Computed values

## Nb4Si2CN (P-3m1)
RPBE results
density of electronic states g(E) within roughly 0.2 eV on either side of the Fermi level: 0.418 states/eV per atom